Calculated properties

Q: What does r2SCAN give for Fe1 Ni6 Sb1 (P-6m2)?
A: The E_hull is 79 meV per atom, the cohesion energy is 4.44 eV per atom, the density of states at the Fermi level is 0.82 per eV per atom, the bare Sommerfeld coefficient is 15.52 mJ/(mol K²), the D_calc is 9.37 g/cm³ and the SOC-corrected formation energy is -0.049 eV per atom.

Q: What does r2SCAN give for Au1 Pd1 Pt1 (P3m1)?
A: The E_hull is 61 meV per atom, the cohesion energy is 4.41 eV per atom, the density of states at the Fermi level is 1.07 per eV per atom, the bare Sommerfeld coefficient is 7.56 mJ/(mol K²), the D_calc is 17.4 g/cm³ and the SOC-corrected formation energy is -0.023 eV per atom.

Q: What does r2SCAN give for Ca1 Na1 P2 Pt2 (Pmc21)?
A: The E_hull is 16 meV per atom, the cohesion energy is 4.54 eV per atom, the density of states at the Fermi level is 0.32 per eV per atom, the bare Sommerfeld coefficient is 4.56 mJ/(mol K²), the D_calc is 7.27 g/cm³ and the SOC-corrected formation energy is -0.974 eV per atom.

Q: What does r2SCAN give for Ba3 Ga1 Pt8 (R3m)?
A: The E_hull is 95 meV per atom, the cohesion energy is 5.25 eV per atom, the density of states at the Fermi level is 0.31 per eV per atom, the bare Sommerfeld coefficient is 8.9 mJ/(mol K²), the D_calc is 13.71 g/cm³ and the SOC-corrected formation energy is -0.668 eV per atom.

Q: What does r2SCAN give for Hf3 Ni7 (P-1)?
A: The E_hull is 39 meV per atom, the cohesion energy is 5.63 eV per atom, the density of states at the Fermi level is 0.60 per eV per atom, the bare Sommerfeld coefficient is 14.2 mJ/(mol K²), the D_calc is 11.82 g/cm³ and the SOC-corrected formation energy is -0.469 eV per atom.

Task: estimate the r2SCAN result for PdCu2Al4 (I4/mmm).
Answer: E_hull 84 meV per atom, cohesion energy 4.10 eV per atom, density of states at the Fermi level 0.20 per eV per atom, bare Sommerfeld coefficient 3.36 mJ/(mol K²) and D_calc 5.50 g/cm³

Task: estimate the r2SCAN result for Hf3Ti (Imm2).
Answer: E_hull 42 meV per atom, cohesion energy 5.91 eV per atom, density of states at the Fermi level 0.72 per eV per atom, bare Sommerfeld coefficient 6.80 mJ/(mol K²), D_calc 11.45 g/cm³ and SOC-corrected formation energy 0.032 eV per atom

Task: estimate the r2SCAN result for SrFeGa3 (Pm-3m).
Answer: E_hull 154 meV per atom, cohesion energy 3.28 eV per atom, density of states at the Fermi level 0.45 per eV per atom, bare Sommerfeld coefficient 5.35 mJ/(mol K²) and D_calc 5.81 g/cm³

Task: estimate the r2SCAN result for Ga1 Ir5 (Cmmm).
Answer: E_hull 81 meV per atom, cohesion energy 6.48 eV per atom, density of states at the Fermi level 0.84 per eV per atom, bare Sommerfeld coefficient 11.82 mJ/(mol K²), D_calc 20.05 g/cm³ and SOC-corrected formation energy -0.066 eV per atom

Task: estimate the r2SCAN result for CaBi3O7 (Pnma).
Answer: E_hull 112 meV per atom, cohesion energy 4.04 eV per atom, density of states at the Fermi level 0.26 per eV per atom, bare Sommerfeld coefficient 6.8 mJ/(mol K²), D_calc 7.60 g/cm³ and SOC-corrected formation energy -1.293 eV per atom

Q: What does r2SCAN give for Cr2 Ni5 Ru1 (Immm)?
A: The E_hull is 52 meV per atom, the cohesion energy is 4.52 eV per atom, the density of states at the Fermi level is 0.96 per eV per atom, the bare Sommerfeld coefficient is 18.16 mJ/(mol K²) and the D_calc is 8.90 g/cm³.

Q: What does r2SCAN give for Mg1 Ru2 Zr3 (P4/mmm)?
A: The E_hull is 63 meV per atom, the cohesion energy is 5.65 eV per atom, the density of states at the Fermi level is 0.27 per eV per atom, the bare Sommerfeld coefficient is 3.84 mJ/(mol K²) and the D_calc is 7.42 g/cm³.

Q: What does r2SCAN give for ordered Mg0.7Zn0.3 (C2/m)?
A: The E_hull is 37 meV per atom, the cohesion energy is 1.68 eV per atom, the density of states at the Fermi level is 0.34 per eV per atom, the bare Sommerfeld coefficient is 0.79 mJ/(mol K²) and the D_calc is 3.12 g/cm³.
In experiments on Mg0.7Zn0.3 (amorphous), the density is 2.92 g/cm³.

Q: What does r²SCAN+rVV10 give for Al1 Cr2 Te6 Tl2 (C2/m)?
A: The E_hull is 56 meV per atom, the cohesion energy is 3.22 eV per atom, the density of states at the Fermi level is 0.32 per eV per atom, the bare Sommerfeld coefficient is 8.4 mJ/(mol K²), the D_calc is 6.65 g/cm³ and the SOC-corrected formation energy is -0.387 eV per atom.

Q: What does r2SCAN give for Rh3 Ti2 Zn1 (P-3m1)?
A: The E_hull is 16 meV per atom, the cohesion energy is 5.35 eV per atom, the density of states at the Fermi level is 0.84 per eV per atom, the bare Sommerfeld coefficient is 11.82 mJ/(mol K²) and the D_calc is 9.17 g/cm³.

Q: What does r2SCAN give for Au6 Cu2 Ge1 (C2/m)?
A: The E_hull is 66 meV per atom, the cohesion energy is 3.54 eV per atom, the density of states at the Fermi level is 0.29 per eV per atom, the bare Sommerfeld coefficient is 6.12 mJ/(mol K²), the D_calc is 15.71 g/cm³ and the SOC-corrected formation energy is 0.031 eV per atom.

Q: What does r2SCAN give for Rh2 Sc1 Ti1 (P4/mmm)?
A: The E_hull is 18 meV per atom, the cohesion energy is 5.82 eV per atom, the density of states at the Fermi level is 0.69 per eV per atom, the bare Sommerfeld coefficient is 6.52 mJ/(mol K²) and the D_calc is 7.89 g/cm³.

Task: estimate the r2SCAN result for Mo1 Zn3 (Cmmm).
Answer: E_hull 110 meV per atom, cohesion energy 2.48 eV per atom, density of states at the Fermi level 0.16 per eV per atom, bare Sommerfeld coefficient 1.56 mJ/(mol K²) and D_calc 8.41 g/cm³

Q: What does r2SCAN give for B1 Se2 Y3 (Fddd)?
A: The E_hull is 15 meV per atom, the cohesion energy is 5.50 eV per atom, the density of states at the Fermi level is 0.16 per eV per atom, the bare Sommerfeld coefficient is 2.28 mJ/(mol K²) and the D_calc is 5.31 g/cm³.

Task: estimate the r2SCAN result for Bi1 Rh1 Y1 (F-43m).
Answer: E_hull 9 meV per atom, cohesion energy 4.79 eV per atom, density of states at the Fermi level 0.95 per eV per atom, bare Sommerfeld coefficient 6.69 mJ/(mol K²), D_calc 9.13 g/cm³ and SOC-corrected formation energy -0.807 eV per atom

Q: What does r2SCAN give for Ca5 Si3 (I4/mcm)?
A: The E_hull is 0.0 meV per atom, the cohesion energy is 3.62 eV per atom, the density of states at the Fermi level is 0.25 per eV per atom, the bare Sommerfeld coefficient is 4.64 mJ/(mol K²) and the D_calc is 2.19 g/cm³.
As measured, it has a density of 2.22 g/cm³ (Cr5B3 type, single crystal, X-ray density).

Task: estimate the r2SCAN result for In1 Rh6 Sc5 (Immm).
Answer: E_hull 7 meV per atom, cohesion energy 5.62 eV per atom, density of states at the Fermi level 0.22 per eV per atom, bare Sommerfeld coefficient 6.2 mJ/(mol K²) and D_calc 8.05 g/cm³

Q: What does r2SCAN give for Ga2 Sb2 Zr5 (Cmce)?
A: The E_hull is 26 meV per atom, the cohesion energy is 5.15 eV per atom, the density of states at the Fermi level is 0.70 per eV per atom, the bare Sommerfeld coefficient is 14.85 mJ/(mol K²), the D_calc is 7.15 g/cm³ and the SOC-corrected formation energy is -0.790 eV per atom.

Q: What does r2SCAN give for B6 Ni1 Sc2 (Pbam)?
A: The E_hull is 0.0 meV per atom, the cohesion energy is 6.25 eV per atom, the density of states at the Fermi level is 0.33 per eV per atom, the bare Sommerfeld coefficient is 7.02 mJ/(mol K²) and the D_calc is 4.30 g/cm³.

Q: What does r2SCAN give for Ta4Mn2N (Fd-3m)?
A: The E_hull is 15 meV per atom, the cohesion energy is 6.66 eV per atom, the density of states at the Fermi level is 0.57 per eV per atom, the bare Sommerfeld coefficient is 9.45 mJ/(mol K²), the D_calc is 14.16 g/cm³ and the SOC-corrected formation energy is -0.511 eV per atom.

Q: What does r²SCAN+rVV10 give for Bi2 Hg1 (P-3m1)?
A: The E_hull is 59 meV per atom, the cohesion energy is 1.89 eV per atom, the density of states at the Fermi level is 0.28 per eV per atom, the bare Sommerfeld coefficient is 2.01 mJ/(mol K²), the D_calc is 10.68 g/cm³ and the SOC-corrected formation energy is 0.061 eV per atom.

Task: estimate the r2SCAN result for Ir4 Sb3 Sn1 Sr2 (P-4m2).
Answer: E_hull 16 meV per atom, cohesion energy 4.88 eV per atom, density of states at the Fermi level 0.39 per eV per atom, bare Sommerfeld coefficient 9.1 mJ/(mol K²), D_calc 10.81 g/cm³ and SOC-corrected formation energy -0.558 eV per atom

Task: estimate the r2SCAN result for Ag1 Ca2 Ge1 Si2 (Fmmm).
Answer: E_hull 1 meV per atom, cohesion energy 3.90 eV per atom, density of states at the Fermi level 0.14 per eV per atom, bare Sommerfeld coefficient 1.92 mJ/(mol K²) and D_calc 4.01 g/cm³

Q: What does r2SCAN give for Cu6 I1 O8 Sc1 (Fm-3m)?
A: The E_hull is 0.0 meV per atom, the cohesion energy is 4.43 eV per atom, the density of states at the Fermi level is 0.22 per eV per atom, the bare Sommerfeld coefficient is 8.2 mJ/(mol K²), the D_calc is 5.97 g/cm³ and the SOC-corrected formation energy is -1.216 eV per atom.

Q: What does r2SCAN give for Co1 La1 Y1 (Cm)?
A: The E_hull is 78 meV per atom, the cohesion energy is 4.26 eV per atom, the density of states at the Fermi level is 0.76 per eV per atom, the bare Sommerfeld coefficient is 5.37 mJ/(mol K²) and the D_calc is 5.92 g/cm³.

Q: What does r2SCAN give for La3Ga2Ge3 (I4cm)?
A: The E_hull is 26 meV per atom, the cohesion energy is 4.49 eV per atom, the density of states at the Fermi level is 0.48 per eV per atom, the bare Sommerfeld coefficient is 8.96 mJ/(mol K²) and the D_calc is 6.54 g/cm³.

Task: estimate the r2SCAN result for TiNi14Si (P4/mmm).
Answer: E_hull 49 meV per atom, cohesion energy 4.83 eV per atom, density of states at the Fermi level 1.23 per eV per atom, bare Sommerfeld coefficient 46.4 mJ/(mol K²) and D_calc 8.68 g/cm³